First-principles data

1. KInO2 [P-3m1]: DFT-PBEsol long-wavelength refractive index (mean over directions) 1.973, birefringence (extraordinary less ordinary index) -0.149